Computed values

formula	space group	functional	remark	ΔEf [eV per atom]
NiInCr4Se8	F-43m	r2SCAN	-	-0.75
YNi2Zn3	P6/mmm	SevenNet-l3i5 (machine-learned potential)	-	-0.41
Ba2Zn4InAl3	P-4m2	r2SCAN	-	-0.28
NiAl2S4	Imma	r2SCAN	-	-1.00
LaYAgMg	P4mm	PET-MAD-S 1.6 (machine-learned potential)	doubtful: it relaxed to a cell whose proportions differ from the given one's by over 8%	-0.21
YFe2O5	P-1	r2SCAN+U	-	-2.22
La4BiAsSe2	P2/m	MACE-MPA-0 (machine-learned potential)	-	-1.66
K3NaTe4O10	Pm	r2SCAN	-	-1.29
WTiNb2C4	Pmm2	PBEsol	-	-0.19
ThNiGe2	Cmcm	r2SCAN	-	-0.76
Ca2Pt3In5	Cmc21	r2SCAN	-	-0.77
YPdGe	Pnma	r2SCAN	-	-1.04
Cd2Si2P3Bi	C2	r2SCAN+D3(BJ)-ATM	doubtful: it includes the strain energy of another functional's geometry	-0.10
Ru2Pt	P-6m2	RPA@PBEsol	doubtful: it includes the strain energy of another functional's geometry	0.03
TaPdSi	P-62m	MACE-MPA-0 (machine-learned potential)	-	-0.57
tetragonal NbRu	-	r2SCAN	-	-0.21